With r2SCAN+rVV10 and r2SCAN, we obtain for ZnBeTe₂ (space group Cm) an elastic constant (C44) of 38.1 GPa, an elastic constant (C55) of 33.5 GPa, an elastic constant (C66) of 25.7 GPa, an elastic constant (C15) of 3.1 GPa, an elastic constant (C25) of 7.4 GPa and an elastic constant (C35) of -11.0 GPa.